NaPO3 (P-1), interstitial Li | HSE06 (remark: further charges may be stable) | transition level ε(+/0) measured from the VBM 6.25 eV | transition level ε(+/0) measured down from the CBM 0.95 eV
defect chalcopyrite ZnGa2Te4, tellurium on the zinc site (Te_Zn) | HSE06 | transition level ε(-/2-) measured from the VBM 1.49 eV | transition level ε(-/2-) measured down from the CBM 0.32 eV
hexagonal YInO3 (P63cm), substitutional nitrogen impurity at the oxygen site (N_O), 4b position, fractional coordinates 1/3, 2/3, 0.24 | r2SCAN with HSE06 band edges | transition level ε(3+/2+) measured from the VBM 0.93 eV | transition level ε(3+/2+) measured down from the CBM 2.64 eV | transition level ε(0/-) measured from the VBM 1.96 eV | transition level ε(0/-) measured down from the CBM 1.61 eV
chalcopyrite BeSiAs2, beryllium self-interstitial (Be_i) | HSE06 | transition level ε(2+/+) measured from the VBM 0.78 eV | transition level ε(2+/+) measured down from the CBM 0.88 eV | transition level ε(+/0) measured from the VBM 1.17 eV | transition level ε(+/0) measured down from the CBM 0.49 eV
m-HfO2, substitutional arsenic impurity at the oxygen site (As_O), Wyckoff 4e, x = 0.43, y = 0.17, z = 0.66 | r2SCAN with HSE06 band edges (remark: further charges may be stable) | transition level ε(3+/+) measured from the VBM 2.56 eV | transition level ε(3+/+) measured down from the CBM 3.12 eV | transition level ε(+/-) measured from the VBM 3.44 eV | transition level ε(+/-) measured down from the CBM 2.25 eV
A-type La2O3, substitutional titanium impurity at the lanthanum site (Ti_La) | r2SCAN with HSE06 band edges | transition level ε(2-/3-) measured from the VBM 5.15 eV
Cu2Al2Te3S (C2), tellurium vacancy defect (Vac_Te), at (0, 0.73, 0), Wyckoff 2a | HSE06 (remark: further charges may be stable) | transition level ε(2+/0) measured from the VBM 0.39 eV | transition level ε(2+/0) measured down from the CBM 1.67 eV | transition level ε(0/-) measured from the VBM 1.37 eV | transition level ε(0/-) measured down from the CBM 0.69 eV | transition level ε(-/2-) measured from the VBM 1.49 eV | transition level ε(-/2-) measured down from the CBM 0.57 eV
Bi6ZnO7(PO4)2 (C2), N on O's site, site 4c at 0.18 0.69 0.85 | r2SCAN with HSE06 band edges | transition level ε(+/0) measured from the VBM 0.55 eV | transition level ε(+/0) measured down from the CBM 3.51 eV | transition level ε(0/-) measured from the VBM 1.42 eV | transition level ε(0/-) measured down from the CBM 2.64 eV
MgCd3O4 (Pmmm), Li on Mg's site | DD-RSH-CAM (remark: further charges may be stable) | transition level ε(+/-) measured from the VBM 0.72 eV | transition level ε(+/-) measured down from the CBM 1.36 eV
HP2-SiS2, sulfur self-interstitial (S_i) | r2SCAN with HSE06 band edges | transition level ε(+/0) measured from the VBM 0.67 eV | transition level ε(+/0) measured down from the CBM 3.19 eV | transition level ε(0/2-) measured from the VBM 3.48 eV | transition level ε(0/2-) measured down from the CBM 0.38 eV
Sr2CaO3 (P-3m1), Ca vacancy | HSE06 (remark: further charges may be stable) | transition level ε(+/-) measured from the VBM 0.57 eV | transition level ε(+/-) measured down from the CBM 4.30 eV | transition level ε(-/2-) measured from the VBM 0.92 eV | transition level ε(-/2-) measured down from the CBM 3.95 eV
AgInW2O8 (P2/c), oxygen self-interstitial (O_i) | HSE06 | transition level ε(2+/+) measured from the VBM 0.14 eV | transition level ε(2+/+) measured down from the CBM 3.38 eV | transition level ε(+/0) measured from the VBM 0.30 eV | transition level ε(+/0) measured down from the CBM 3.22 eV | transition level ε(0/2-) measured from the VBM 2.17 eV | transition level ε(0/2-) measured down from the CBM 1.35 eV
xenotime YPO4, oxygen self-interstitial (O_i) | DD-RSH-CAM | transition level ε(+/0) measured from the VBM 2.33 eV | transition level ε(+/0) measured down from the CBM 7.71 eV | transition level ε(0/-) measured from the VBM 5.55 eV | transition level ε(0/-) measured down from the CBM 4.48 eV | transition level ε(-/2-) measured from the VBM 6.38 eV | transition level ε(-/2-) measured down from the CBM 3.66 eV
wurtzite AlN, substitutional titanium impurity at the aluminum site paired with a substitutional sulfur impurity at the nitrogen site (Ti_Al–S_N) | PBE0 (remark: at or just beyond a band edge in HSE06) | transition level ε(0/-) measured from the VBM 6.13 eV | transition level ε(0/-) measured down from the CBM 0.19 eV
ZnGa2Se4 (P-42m), substitutional lithium impurity at the zinc site (Li_Zn) | DD-RSH-CAM (remark: further charges may be stable) | transition level ε(0/-) measured from the VBM 0.63 eV | transition level ε(0/-) measured down from the CBM 1.97 eV
GaAlSb2 (R3m), Sb vacancy, site 3a at 0 0 0.63 | HSE06 | transition level ε(3+/+) measured from the VBM 0.09 eV | transition level ε(3+/+) measured down from the CBM 0.96 eV | transition level ε(+/-) measured from the VBM 0.45 eV | transition level ε(+/-) measured down from the CBM 0.60 eV
BaCuSeF (P4/nmm), Br on Se's site | DD-RSH-CAM | transition level ε(+/-) measured from the VBM 2.81 eV | transition level ε(+/-) measured down from the CBM 0.61 eV
alpha-quartz SiO2 (P3221), substitutional phosphorus impurity at the silicon site paired with a substitutional arsenic impurity at the silicon site (P_Si–As_Si) | HSE06 (remark: the host may rearrange around As_Si–P_Si(0)) | transition level ε(2+/0) measured from the VBM 2.81 eV | transition level ε(2+/0) measured down from the CBM 4.97 eV
CuAlS2 (P-4m2), interstitial Al | r2SCAN with HSE06 band edges | transition level ε(+/0) measured from the VBM 2.17 eV | transition level ε(+/0) measured down from the CBM 0.58 eV
α-KHF2 (I4/mcm), interstitial H | HSE06 | transition level ε(+/-) measured from the VBM 6.25 eV | transition level ε(+/-) measured down from the CBM 3.14 eV
Sr(SCN)2 (C2/c), S on N's site | HSE06 | transition level ε(2-/3-) measured from the VBM 4.97 eV | transition level ε(2-/3-) measured down from the CBM 0.04 eV
chalcopyrite MgSiP2 (I-42d), P vacancy | r2SCAN with HSE06 band edges | transition level ε(3+/2+) measured from the VBM 0.30 eV | transition level ε(3+/2+) measured down from the CBM 1.70 eV | transition level ε(2+/+) measured from the VBM 0.33 eV | transition level ε(2+/+) measured down from the CBM 1.67 eV | transition level ε(+/0) measured from the VBM 1.13 eV | transition level ε(+/0) measured down from the CBM 0.87 eV
Ca(SCN)2 (C2/c), substitutional silicon impurity at the nitrogen site (Si_N) | HSE06 | transition level ε(0/-) measured from the VBM 2.64 eV | transition level ε(0/-) measured down from the CBM 1.96 eV
amorphous hafnium-silicon-nitrogen-oxygen (18.2 at.% Hf, 18.2 at.% Si, 18.2 at.% N and 45.5 at.% O), substitutional fluorine impurity at the nitrogen site (F_N), average over sites | HSE06 (remark: this method failed its lab check in oxides; a learned potential made the glass) | transition level ε(2+/+) measured from the VBM 3.00 eV | transition level ε(2+/+) measured down from the CBM 1.39 eV | transition level ε(+/0) measured from the VBM 2.44 eV | transition level ε(+/0) measured down from the CBM 1.94 eV | transition level ε(0/-) measured from the VBM 4.00 eV | transition level ε(0/-) measured down from the CBM 0.38 eV
BiAl2S4 (P4/nnc), sulfur vacancy defect (Vac_S) | HSE06 | transition level ε(2+/0) measured from the VBM 1.74 eV | transition level ε(2+/0) measured down from the CBM 1.64 eV | transition level ε(0/-) measured from the VBM 2.54 eV | transition level ε(0/-) measured down from the CBM 0.83 eV
Ba2Y(CO3)2F3 (Pbcn), substitutional chlorine impurity at the oxygen site (Cl_O), on the 8d position, fractional coordinates 0.09, 0.48, 0.89 | HSE06 (remark: further charges may be stable) | transition level ε(+/-) measured from the VBM 4.11 eV | transition level ε(+/-) measured down from the CBM 3.25 eV
InGaZnO4 (P2/m), indium vacancy defect paired with gallium on the zinc site (Vac_In–Ga_Zn), atomically ordered alloy | HSE06 (remark: the host may rearrange around Ga_Zn–v_In(+1); Ga_Zn–v_In can rearrange into a lower defect) | transition level ε(+/-) measured from the VBM 1.00 eV | transition level ε(+/-) measured down from the CBM 1.98 eV
LiVO2(TeO3) (P212121), oxygen vacancy defect (Va_O), at (0.18, 0.68, 0.08), Wyckoff 4a | HSE06 (remark: further charges may be stable) | transition level ε(2+/+) measured from the VBM 1.87 eV | transition level ε(2+/+) measured down from the CBM 2.15 eV
NaLuS2 (R-3m), Na on Lu's site | DD-RSH-CAM (remark: further charges may be stable) | transition level ε(0/2-) measured from the VBM 1.07 eV | transition level ε(0/2-) measured down from the CBM 2.94 eV
La3YO6 (Ia-3), substitutional magnesium impurity at the lanthanum site (Mg_La) | HSE06 (remark: further charges may be stable) | transition level ε(2+/+) measured from the VBM 0.95 eV | transition level ε(2+/+) measured down from the CBM 3.59 eV | transition level ε(+/-) measured from the VBM 1.21 eV | transition level ε(+/-) measured down from the CBM 3.32 eV
AgGaTeSe (Cc), substitutional nitrogen impurity at the selenium site (N_Se) | HSE06 | transition level ε(0/-) measured from the VBM 0.03 eV | transition level ε(0/-) measured down from the CBM 1.26 eV
AgCd2AlTe4 (I-42m), substitutional silicon impurity at the aluminum site (Si_Al) | r2SCAN+rVV10 with HSE06 band edges | transition level ε(+/0) measured from the VBM 1.50 eV | transition level ε(+/0) measured down from the CBM 0.33 eV | transition level ε(0/-) measured from the VBM 1.50 eV | transition level ε(0/-) measured down from the CBM 0.32 eV